Formula & Symmetry & Case & Functional & Result & experiment \\
\hline
K2MnHf2Te6 & C2/m & - & r2SCAN+rVV10 & volume 33.5 Å³ per atom & - \\
TiTe3 & P4/mmm & -2% biaxial strain in the (110) plane & DFT-PBEsol & lattice constant a 4.239 Å; lattice constant c 5.932 Å; density 6.714 g/cm³; mean distance to the nearest neighbour 2.951 Å; shortest distance from Te to its first shell of neighbours 2.951 Å; longest distance from Te to its first shell of neighbours 3.042 Å & - \\
cubic ordered Mg0.75Zn0.25Se & P-43m & mobile holes (h⁺) & HSE06 + spin-orbit coupling & Seebeck coefficient at 900 K (doping 1e+18 per cm³) 737 μV/K; Seebeck coefficient at 900 K (doping 1e+19 per cm³) 539 μV/K; Seebeck coefficient at 900 K (doping 1e+20 per cm³) 343 μV/K; Seebeck coefficient at 900 K (doping 1e+21 per cm³) 168 μV/K & - \\
farringtonite-type Co3P2O8 & P2_1/c & - & r2SCAN+U & energy above hull 0.0 meV/atom; density 3.80 g/cm³ & density = 3.8 g/cm³ (monoclinic) \\
gasparite-(Ce) (CeAsO4) & - & - & r2SCAN+U & elastic constant (C11) 205 GPa; elastic constant (C12) 56.2 GPa; elastic constant (C13) 69.8 GPa; elastic constant (C22) 191 GPa; elastic constant (C23) 74.8 GPa; elastic constant (C33) 174 GPa & - \\
film of hexagonal Y5Ge3 (0001) on rhombohedral Ti2O3 (0001) & - & - & r2SCAN+rVV10 & work of separation 2.77 J/m²; shortest distance across 2.31 Å; contact potential -1.15 eV & - \\
trigonal AcK3Sb2O6 & P-3m1 & - & r2SCAN + spin-orbit coupling & valence spin splitting 0.00 meV; valence spin splitting coefficient α 0.00 eV Å; conduction spin splitting 0.00 meV; conduction spin splitting coefficient α 0.00 eV Å & - \\
orthorhombic Y2AsO & Pmmn & - & DFT-r2SCAN & daylight through a 10 nm film 57 %; width of hyperbolic range 0.48 eV; mean interband ε2 from 800 to 2500 nm 6.4 & - \\
cubic Nb15Hf & Pm-3m & - & DFT-r2SCAN & phonon-limited resistivity at 300 K 35.0 μΩ cm & - \\
CaScMg6 & P-6m2 & (10-10) surface, ending in Sc over Mg and, on the other side, ending in CaMg over 2 Mg & DFT-r2SCAN & mean surface energy 0.79 J/m²; mean tensile surface stress averaged over directions 0.1 N/m & - \\
Bi3ScSe6 & P21/m & - & r2SCAN+rVV10 & lattice thermal conductivity along a at 300 K by the Boltzmann equation in r2SCAN 0.51 W/(m K); lattice thermal conductivity along b at 300 K by the Boltzmann equation in r2SCAN 0.94 W/(m K); lattice thermal conductivity along c at 300 K by the Boltzmann equation in r2SCAN 0.40 W/(m K); free path beyond which half of the heat is carried at 300 K by the Boltzmann equation in r2SCAN 5.6 nm; mean lattice thermal conductivity with one isotope of each element at 300 K by the Boltzmann equation in r2SCAN 0.63 W/(m K); share of the heat-carrying phonons' scattering that is by four-phonon collisions at 300 K by the Boltzmann equation in r2SCAN 10.5 % & - \\
hexagonal Bi5HfY3 & P6_3/mcm & - & r2SCAN+rVV10 & band centre from the Fermi level (filled shells, Bi 6p) -2.81 eV & - \\
hexagonal GaPd2Sr & P6_3/mmc & - & DFT-r2SCAN & volume 21.8 Å³ per atom & - \\
tetragonal ZnLa2N2 & I4/mmm & - & DFT-r2SCAN & colour CIELAB (L*) 73; colour CIELAB (a*) -11; colour CIELAB (b*) 11; colour CIELAB (C*) 16 & - \\
Y2Ni3Ge & P63/mmc & - & DFT-r2SCAN & nearest neighbours (Ni–Ge) 2.53 Å; nearest neighbours (Y–Ni) 2.92 Å & - \\
Rb2LiScF6 & Fm-3m & - & DFT-r2SCAN & formation energy -3.62 eV per atom & - \\